According to HSE06, an aluminum atom occupying a zinc lattice site in ZnBa$_{2}$Sb$_{2}$ in Ibam has a donor level (0/+1) above E$_{v}$ of 0.77 eV and a donor level (0/+1) below E$_{c}$ of 0.03 eV. According to r²SCAN, Ca$_{4}$Li$_{2}$Si$_{4}$O$_{13}$ in P$\bar{1}$ has an elastic tensor component C$_{45}$ of 0.6 GPa, an elastic tensor component C$_{46}$ of 0.1 GPa and an elastic tensor component C$_{56}$ of -5.8 GPa. According to r²SCAN, Al$_{4}$IrSc$_{5}$ in P4/mmm has an imaginary part of the dielectric constant due to interband transitions at 0.5 eV of 21, an imaginary part of the dielectric constant due to interband transitions at 0.75 eV of 15, an imaginary part of the dielectric constant due to interband transitions at 1 eV of 14, an imaginary part of the dielectric constant due to interband transitions at 1.25 eV of 20, an imaginary part of the dielectric constant due to interband transitions at 1.5 eV of 28 and an imaginary part of the dielectric constant due to interband transitions at 2 eV of 29. According to r²SCAN, Mo3C2 in P-3m1 has a shear elastic modulus of 141 GPa and a Young's modulus of 366 GPa. According to r2SCAN+rVV10, Ag$_{4}$Cu$_{4}$Ni in I4/mmm has a near-Fermi-level density of states (DOS, window half-width ≈ 0.2 eV) of 0.323 states/eV per atom. At the r²SCAN level, amorphous Hf$_{0.56}$Zr$_{0.32}$Al$_{0.12}$O$_{1.637}$N$_{0.202}$ (remark: a learned potential made the glass) shows a zero-frequency dielectric constant of 19.9. According to r²SCAN, the (110) facet of GaAg$_{2}$Y$_{8}$ in C2/m (9.8 Å slab) has an average nearest-neighbour interatomic distance of 2.921 angstrom, a film thickness (nucleus to nucleus) of 9.100 angstrom and a smallest interatomic separation of 2.859 angstrom. According to r²SCAN, Zn$_{11}$CaGe in C2/m has a size of the Ge NMR quadrupolar coupling C$_{Q}$ of 17.5 MHz and a frequency of the uppermost Ge NQR line of 2.86 MHz. At the r²SCAN level, a neutral Si vacancy in Si2BAs in I-42d (Si-rich) shows a variation of the total magnetic moment of 0.0 μB. According to r2SCAN+rVV10, V2O3(OH)2 in C2/m has a max. atomic moment of 0.78 μB, a μ_0M_s of 0.28 T and an energy of the lowest non-ferromagnetic order relative to the ferromagnetic state of 2 meV per magnetic atom. According to PBEsol, Bi$_{2}$Ba$_{6}$SbBr$_{3}$ in C2/m has a Hill shear modulus of 12.57 GPa, an E$_{VRH}$ of 31.68 GPa, a maximum zone-centre phonon frequency ω$_{max}$ of the modelled cell of 112.1 1/cm, a mixing enthalpy with respect to R$\bar{3}$m Ba$_{2}$SbBr and R$\bar{3}$m Ba$_{2}$BiBr of 0.293 meV per atom, a Poisson's ratio (Voigt–Reuss–Hill average) of 0.260 and a longitudinal acoustic velocity (polycrystalline average) of 2.675 km s⁻¹. At the r²SCAN level, Sn$_{4}$ZnPt$_{3}$Ca$_{2}$ in P$\bar{4}$m2 shows a closest Pt–Sn contact distance of 2.61 angstrom, a closest Zn–Sn contact distance of 2.69 angstrom and a closest Ca–Sn contact distance of 3.39 angstrom.